We ran r²SCAN+rVV10 on La2Te (I4/mmm) and found that its volume of the unit cell is 381.1 Å³, its number of formula units Z is 4 and its volume per atom is 31.76 Å³.
We ran SevenNet-l3i5 (machine-learned potential) on Ti3Fe6Sn2C (P-3m1) and found that its volume of the unit cell (12 atoms) is 158.7 Å³ and its volume per atom is 13.23 Å³.
We ran r²SCAN on Pb2Hg2SSe3 (P3m1) and found that its volume of the unit cell is 265.8 Å³, its number of formula units Z is 1 and its volume per atom is 33.23 Å³.
We ran MACE-MPA-0 (machine-learned potential) on CoNiAs (P-62m) and found that its volume of the unit cell is 110.9 Å³ and its number of formula units Z is 3.
We ran GGA-PBEsol on Fe5Co6Ga (Immm) and found that its volume of the unit cell is 265.8 Å³ and its number of atoms in the cell is 24.
When divanadium pentoxide (P-1) is calculated with PET-MAD-S 1.6 (machine-learned potential), the volume of the unit cell (Z = 2) is 184.4 Å³.
When Mo (P6/mmm) is calculated with spline MEAM (force field), the volume of the unit cell (3 atoms) is 47.88 Å³.
We ran MACE-MPA-0 (machine-learned potential) on CsCrSe2 (R-3m) and found that its volume of the unit cell (hexagonal axes) is 322.0 Å³, its number of atoms in the cell is 12 and its volume per atom is 26.84 Å³.
We ran r²SCAN on CaMoTeO6 (P-42_1m) and found that its volume of the unit cell (Z = 2) is 259.9 Å³.
When BiNi2SbO6 (P-1) is calculated with r²SCAN+U+rVV10, the volume of the unit cell is 229.6 Å³, the number of atoms in the cell is 20 and the volume per atom is 11.48 Å³.
When HfNi5 (Cmmm) is calculated with r²SCAN, the volume of the unit cell (12 atoms) is 142.7 Å³.
We ran r²SCAN on YBiO2Se (Cmcm) and found that its volume of the unit cell is 359.8 Å³ and its number of atoms in the cell is 20.